Task: estimate the r²SCAN+rVV10 result for trigonal ZrGe2O6 (P-31m).
Answer: cell volume V 93.51 Å³, number of atoms in the cell 9 and volume per atom 10.39 Å³

Task: estimate the AM05 result for rhombohedral intermetallic Hf2Cr3Mn (R-3m).
Answer: volume of the conventional unit cell (hexagonal axes) 252.0 Å³ and number of formula units Z 3

Q: What does DFT (r2SCAN) give for orthorhombic intermetallic Hf2TiIr3 (Immm)?
A: The volume of the conventional unit cell is 202.6 Å³ and the number of atoms in the cell is 12.

Task: estimate the DFT-PBEsol result for LaPbBi2 (P4/mmm).
Answer: cell volume 119.3 Å³ and number of formula units Z 1

Task: estimate the r²SCAN+rVV10 result for hexagonal intermetallic Sc3Zr2Bi3 (P63/mcm).
Answer: unit cell volume 383.2 Å³, number of atoms in the cell 16 and volume per atom 23.95 Å³

Q: What does DFT-PBEsol give for tetragonal CsRbK2S2 (cesium rubidium potassium sulfide) (P4mm)?
A: The unit cell volume is 201.4 Å³, the number of formula units Z is 1 and the volume per atom is 33.56 Å³.

Task: estimate the DFT-PBEsol result for orthorhombic YMnNiGe2 (yttrium manganese nickel germanide) (F222).
Answer: unit cell volume (20 atoms) 323.4 Å³

Q: What does r²SCAN50 give for Sr3CoC3PN2 (Pm)?
A: The volume of the unit cell is 378.5 Å³, the number of atoms in the cell is 20 and the volume per atom is 18.93 Å³.

Q: What does DFT (r2SCAN) give for Rb3BiV2O8 (P-3m1)?
A: The volume of the conventional unit cell (14 atoms) is 251.0 Å³.

Q: What does rev-vdW-DF2 give for hexagonal AlB3N4 (P-6m2)?
A: The unit-cell volume is 85.82 Å³ and the number of atoms in the cell is 8.

Task: estimate the DFT-PBEsol result for trigonal GaB2N2P (P3m1).
Answer: conventional cell volume 58.07 Å³ and number of atoms in the cell 6

Task: estimate the DFT-PBEsol result for orthorhombic SnGe2Se3 (Immm).
Answer: cell volume 276.4 Å³ and number of formula units Z 2

Task: estimate the DFT (r2SCAN) result for orthorhombic NiGaAlO4 (nickel gallium aluminum oxide) (Imma).
Answer: unit cell volume 269.9 Å³ and number of atoms in the cell 28

Q: What does DFT (r2SCAN) give for tetragonal intermetallic Fe3Ni2 (P4/mmm)?
A: The volume of the conventional unit cell (10 atoms) is 113.2 Å³ and the volume per atom is 11.32 Å³.

Q: What does hybrid DFT (HSE06) give for orthorhombic GaAl2As3 (gallium aluminum arsenide) (Cmc21)?
A: The unit cell volume (24 atoms) is 550.6 Å³.

Q: What does DFT (r2SCAN) give for monoclinic Mn6N (manganese nitride) (C2/m)?
A: The volume of the conventional unit cell is 184.4 Å³ and the number of formula units Z is 2.

Q: What does DFT (r2SCAN) give for Y4P3 (Pm-3m)?
A: The unit cell volume (7 atoms) is 176.8 Å³.

Task: estimate the DFT-PBE result for monoclinic AgO.
Answer: volume of the conventional unit cell 114.9 Å³ and number of formula units Z 4

Task: estimate the DFT (r2SCAN) result for Mo2WNi3P3 (Amm2).
Answer: volume of the conventional unit cell 218.4 Å³ and number of formula units Z 2

Task: estimate the DFT-PBEsol result for In3SbBi2 (P3m1).
Answer: cell volume V 218.7 Å³ and number of atoms in the cell 6

Task: estimate the r²SCAN+rVV10 result for rhombohedral intermetallic AuBi3 (R-3m).
Answer: unit cell volume (hexagonal axes, Z = 3) 347.8 Å³

Task: estimate the PET-OMat-S (machine-learned potential) result for orthorhombic Ni2Si (nickel silicide) (Pmmn).
Answer: volume of the unit cell 66.50 Å³, number of atoms in the cell 6 and volume per atom 11.08 Å³

Task: estimate the r²SCAN+rVV10 result for monoclinic PdGa3(NO2)4(NO3)16 (C2).
Answer: unit-cell volume 1910 Å³ and number of atoms in the cell 160

Q: What does DFT (LDA) give for trigonal Sc3C2 (scandium carbide) (P-3m1)?
A: The cell volume (5 atoms) is 77.41 Å³.